First-principles data

## GdGaO3 (R3c)
PBEsol results
unit cell volume (hexagonal axes, 30 atoms): 337.5 Å³

## KLiTiN2 (P-4m2)
PBE results
unit cell volume (5 atoms): 77.44 Å³
volume per atom: 15.49 Å³

## GeSi2C3 (P3m1)
PET-OMAD-S (machine-learned potential) results
unit cell volume: 130.3 Å³
number of formula units Z: 2

## hafnium carbide (HfC) (Immm)
PBEsol results
unit cell volume (4 atoms): 48.83 Å³

## AuZn2Ag (P4/mmm)
PBEsol+D3(BJ) results
unit cell volume (4 atoms): 58.66 Å³
volume per atom: 14.66 Å³

## SnSi4 (C2/m)
HSEsol results
unit cell volume: 444.9 Å³
number of formula units Z: 4

## silver(I,III) oxide (AgO) (P42/mmc)
r2SCAN results
unit cell volume: 58.06 Å³
number of formula units Z: 2

## fluorite-type cobalt disilicide
PET-MAD-S 1.6 (machine-learned potential) results
unit cell volume: 149.7 Å³
number of atoms in the cell: 12

## FeTc3O12 (R3c)
r2SCAN results
unit cell volume (hexagonal axes, Z = 6): 1725 Å³
volume per atom: 17.97 Å³

## chalcopyrite copper gallium telluride
r2SCAN results
unit cell volume: 437.2 Å³
number of atoms in the cell: 16
volume per atom: 27.33 Å³

## Sn2GeS3 (Cm)
PBEsol results
unit cell volume (Z = 2): 267.1 Å³

## Cs4ZnP2 (R-3m)
SevenNet-l3i5+D3(BJ) (machine-learned potential) results
unit cell volume (hexagonal axes): 917.6 Å³
number of atoms in the cell: 21
volume per atom: 43.70 Å³

## TiTaCN (P4/mmm)
LDA results
unit cell volume: 39.98 Å³
number of formula units Z: 1

## Sr2AlNbO6 (Fm-3m)
r2SCAN results
unit cell volume (40 atoms): 472.3 Å³
volume per atom: 11.81 Å³

## orthorhombic zinc germanium nitride (Pna21)
PET-MAD-S 1.6 (machine-learned potential) results
unit cell volume (16 atoms): 181.5 Å³

## Na2B8O13 (P21/c)
LAK results
unit cell volume: 945.8 Å³
number of formula units Z: 4

## CsKTe (P4/nmm)
HSE06+D3 results
unit cell volume: 262.2 Å³
number of atoms in the cell: 6
volume per atom: 43.70 Å³

## Cs2CuAsCl6 (Fm-3m)
PBEsol results
unit cell volume (40 atoms): 1027 Å³

## MnBr2 (C2/m)
r²SCAN+rVV10 results
unit cell volume: 158.8 Å³
number of atoms in the cell: 6

## CrMn4Si2 (Ibam)
r2SCAN results
unit cell volume (28 atoms): 375.8 Å³

## Cs3Ag2MnCl8 (P-3m1)
r²SCAN+U+rVV10 results
unit cell volume (Z = 1): 426.6 Å³

## P2S3 (P21/m)
rev-vdW-DF2 results
unit cell volume (10 atoms): 200.2 Å³

## zabuyelite (lithium carbonate)
BLYP results
unit cell volume: 247.0 Å³
number of formula units Z: 4
volume per atom: 10.29 Å³

## ZnCdVN3 (Cm)
r2SCAN results
unit cell volume: 615.0 Å³
number of formula units Z: 8

## Cs5CuSb2 (R-3m)
r2SCAN results
unit cell volume (hexagonal axes): 1074 Å³
number of atoms in the cell: 24

## Mg14CdFeSi8O32 (P-1)
r²SCAN+U results
unit cell volume: 589.7 Å³
number of formula units Z: 1
volume per atom: 10.53 Å³

## BeZn2S2Se (P3m1)
PBEsol results
unit cell volume (Z = 1): 111.3 Å³

## Sr13Pt2 (P-1)
r2SCAN results
unit cell volume (Z = 1): 744.5 Å³

## Heusler CrFe2Ga
r2SCAN results
remark: doubtful
unit cell volume: 194.9 Å³
number of formula units Z: 4
volume per atom: 12.18 Å³

## Pb2SeS (C2/m)
r2SCAN results
unit cell volume: 448.6 Å³
number of formula units Z: 4

## Nb3Mn3N (I41md)
r2SCAN results
unit cell volume (56 atoms): 786.2 Å³
volume per atom: 14.04 Å³

## PdNiAuIn (Pmmm)
HSE03 results
unit cell volume: 62.49 Å³
number of atoms in the cell: 4